{"formula": "orthorhombic Al4As2Se3", "sg": "#62", "xc": "r2SCAN+rVV10", "unit-cell volume (Z = 4) [Å³]": 833.0}
{"formula": "rhombohedral K3NbSe4", "sg": "#161", "xc": "r²SCAN", "unit cell volume (hexagonal axes, 48 atoms) [Å³]": 1565}
{"formula": "Mg2SiO4", "sg": "I4/mmm", "xc": "HSE06", "unit-cell volume [Å³]": 126.7, "number of formula units Z": 2}
{"formula": "orthorhombic K2LiFeP2", "sg": "#72", "xc": "PBE", "conventional cell volume [Å³]": 531.8, "number of atoms in the cell": 24}
{"formula": "rhombohedral Ca2O", "sg": "#166", "xc": "r²SCAN", "volume of the unit cell (hexagonal axes) [Å³]": 192.2, "number of formula units Z": 3}
{"formula": "orthorhombic Ca2Co3Ir2B4", "sg": "#69", "xc": "r²SCAN", "unit cell volume (Z = 4) [Å³]": 534.6, "volume per atom [Å³]": 12.15}
{"formula": "monoclinic Mg3ZnIn", "sg": "#12", "xc": "PET-OMat-S (machine-learned potential)", "unit cell volume (20 atoms) [Å³]": 425.8}
{"formula": "triclinic Cd2As2O7 (cadmium diarsenate)", "sg": "#2", "xc": "r2SCAN-L", "unit cell volume (22 atoms) [Å³]": 307.3}
{"formula": "tetragonal ZrZn2Sb", "sg": "#119", "xc": "PBEsol", "cell volume V [Å³]": 144.8, "number of atoms in the cell": 8}
{"formula": "monoclinic WSiI2Cl5", "sg": "#11", "xc": "r2SCAN+U+rVV10", "conventional cell volume [Å³]": 580.9, "number of formula units Z": 2, "volume per atom [Å³]": 32.27}
{"formula": "PbHgSeTe", "sg": "R3m", "xc": "PBEsol", "volume of the conventional unit cell (hexagonal axes) [Å³]": 445.4, "number of atoms in the cell": 12}
{"formula": "monoclinic BiTaS4", "sg": "#10", "xc": "r2SCAN+D3(BJ)", "unit-cell volume (6 atoms) [Å³]": 140.4}
{"formula": "Au5Sn", "sg": "R32", "xc": "HSE06", "cell volume (hexagonal axes) [Å³]": 330.8, "number of formula units Z": 3}
{"formula": "cubic NiMnAc2O6", "sg": "#225", "xc": "PBE+U", "cell volume [Å³]": 497.6, "number of formula units Z": 4}
{"formula": "Ni3Pt", "sg": "Pnma", "xc": "r²SCAN", "volume of the conventional unit cell (Z = 4) [Å³]": 192.5}
{"formula": "Cs2TiF6", "sg": "P-3m1", "xc": "PBEsol", "cell volume [Å³]": 164.4, "number of atoms in the cell": 9}
{"formula": "monoclinic SnPbGe7Si", "sg": "#8", "xc": "HSE06", "unit-cell volume [Å³]": 505.7, "number of formula units Z": 2}
{"formula": "orthorhombic ScCuGa", "sg": "#62", "xc": "PET-MAD-S 1.6 (machine-learned potential)", "cell volume V (Z = 4) [Å³]": 196.5}
{"formula": "orthorhombic RuWN", "sg": "#74", "xc": "HSE06", "unit cell volume [Å³]": 138.2, "number of atoms in the cell": 12}
{"formula": "Cd3PbSTe3", "sg": "P3m1", "xc": "HISS+SOC", "conventional cell volume [Å³]": 276.8, "number of atoms in the cell": 8}
{"formula": "rhombohedral Ti2CoAl2", "sg": "#160", "xc": "PBEsol", "cell volume (hexagonal axes, 15 atoms) [Å³]": 222.9}
{"formula": "Ir5Tl", "sg": "Cmmm", "xc": "r²SCAN", "volume of the unit cell (Z = 2) [Å³]": 184.8, "volume per atom [Å³]": 15.40}
{"formula": "Ba4MgIr3O12", "sg": "R-3m", "xc": "r²SCAN", "unit cell volume (hexagonal axes, Z = 3) [Å³]": 831.6}
{"formula": "Hg4Mg3Se2Te5", "sg": "R3m", "xc": "HSE06", "unit-cell volume (hexagonal axes) [Å³]": 1374, "number of formula units Z": 3}